{"formula": "orthorhombic ordered Cs0.5Rb0.5Au", "sg": "No. 38", "xc": "r²SCAN shifted to the HSE06 gap", "direct-transition absorption onset at α = 10 × 10⁴ cm⁻¹ [eV]": 1.29, "589 nm absorption coefficient due to k-conserving transitions [per μm]": 27, "photovoltaic efficiency limit of a 0.5 μm film from direct optical transitions [%]": 4.6}